Calculated properties

Formula & Space group & System & Theory & 100 × F$_{cubic}$/F$_{harmonic}$ at classical thermal displacements & Four-phonon share of heat-carrying phonon scattering in per cent & Coherence contribution to lattice thermal conductivity in percent \\
\hline
Ba3MgGeN4 & Pnna & at 600 K & r²SCAN & 24 & 10 & 31 \\
Cr$_2$MnSe$_4$ & C2/m & T = 600 K & r²SCAN & 25 & 13 & 10 \\